Calculated properties

Within r2SCAN+rVV10 with HSE06 band edges, C on the Sb site in Al2SbAs in I-42d (in the growth regime where the defect forms most readily) is found to have a formation energy (EF = Eg/2) of 1.54 eV.
Hf4Cu2S in C2/m was studied in r2SCAN, where its average volume of hafnium atoms by Bader partitioning equals 16.7 Å^3, its average volume of copper atoms by Bader partitioning equals 19.9 Å^3 and its average volume of sulfur atoms by Bader partitioning equals 19.8 Å^3.
Within r2SCAN, a (101) slab of FeBi31O32Se16 in P4mm (remark: perhaps lowered by a distortion) is found to have a γ_surf of 0.5 J m⁻².
Within r2SCAN+rVV10, CsYbCl3 in Pm-3m is found to have a convex hull distance ΔE_hull of 0.0 meV/atom, an atomisation energy per atom of 4.01 eV atom⁻¹, a ρ of 4.44 g/cc and a ΔEf with SOC of -2.592 eV atom⁻¹.
Within r2SCAN+rVV10, potassium scandium uranium telluride (K3Sc3UTe8) in R-3m is found to have a convex hull distance ΔE_hull of 22 meV/atom, an atomisation energy per atom of 4.14 eV atom⁻¹, a ρ of 4.88 g/cc and a ΔEf with SOC of -1.370 eV atom⁻¹.
Within HSE06, an O–N defect pair (O_i–N_Si) in diamond cubic silicon in Fd-3m is found to have a (0/+1) thermodynamic transition level above the valence band edge of 0.30 eV, a (0/+1) thermodynamic transition level below the conduction band edge of 0.84 eV, a (-1/0) thermodynamic transition level above the valence band edge of 0.97 eV and a (-1/0) thermodynamic transition level below the conduction band edge of 0.18 eV.
GaTi2N MAX phase (partner: Zn(0001)) was studied in r2SCAN+rVV10, where its interfacial adhesion work W_adh with Zn(0001) at the r²SCAN+rVV10 level equals 3.36 J m⁻² and its adhesion-to-cohesion ratio for contact with zinc (0001) at the r²SCAN-rVV10 level equals 2.82.
Within r2SCAN+rVV10, SrTe3 in P4/mmm is found to have an electron occupation of the 5s subshell per tellurium atom of 1.9, a tellurium 5s band centre (filled states only, Fermi level at zero) of -11.19 eV, an electron occupation of the 5p subshell per tellurium atom of 4.5 and a tellurium 5p band centre (filled states only, Fermi level at zero) of -2.78 eV.